DFT results

Q: What does r²SCAN give for Cu2NiF5 in No. 63?
A: The closest Ni–F contact distance is 1.94 angstrom and the closest Cu–F contact distance is 1.99 angstrom.

Q: What does r2SCAN+rVV10 give for LaY4Te5 in No. 71?
A: The closest Y–Te contact distance is 3.05 angstrom and the closest La–Te contact distance is 3.11 angstrom.

Q: What does r2SCAN+rVV10 give for SrIBr in No. 12?
A: The closest Sr–Br contact distance is 3.05 angstrom and the closest Sr–I contact distance is 3.28 angstrom.

Q: What does r2SCAN+U give for CaV3O6 in No. 137?
A: The closest V–O contact distance is 1.87 angstrom and the closest Ca–O contact distance is 2.32 angstrom.